B11 TiAu [P4/nmm] by PBEsol+DMFT -> electronic specific heat coefficient 2.930 mJ/(mol K²)
Ti2ReIr2CoAl2 [P-4m2] by PBEsol+DMFT -> electronic specific heat coefficient 5.008 mJ/(mol K²)
Pd6CuAs [I4/mmm], (100) surface, 4.0 Å film by PBEsol+DMFT -> electronic specific heat coefficient 19.456 mJ/(mol K²)
V2Se [P4/nmm], +1.6% uniaxial strain along [001] by PBEsol+DMFT -> electronic specific heat coefficient 8.451 mJ/(mol K²)